r²SCAN run on In2Si0.5Ge1.5O7 (C2/m), random alloy finished: mean nearest neighbour distances (Si–O) = 1.63 Å, mean nearest neighbour distances (Ge–O) = 1.75 Å
r²SCAN run on IrAs2.25Sb0.75 (Im-3), random alloy finished: mean nearest neighbour distances (Ir–As) = 2.48 Å, mean nearest neighbour distances (Ir–Sb) = 2.57 Å, mean nearest neighbour distances (As–As) = 2.59 Å, mean nearest neighbour distances (As–Sb) = 2.68 Å, mean nearest neighbour distances (Sb–Sb) = 2.77 Å